{"compound": "BaZnSi", "space_group": "P6_3/mmc", "method": "r²SCAN", "λ_dip (reflectance) [nm]": 550, "minimum reflectance of the dip [%]": 32}
{"compound": "SrCrTeO6", "space_group": "P312", "method": "r²SCAN", "E_hull [meV/atom]": 13, "E_coh [eV atom⁻¹]": 4.79, "crystal density [g cm⁻³]": 4.93, "formation energy per atom including spin-orbit coupling [eV atom⁻¹]": -2.049}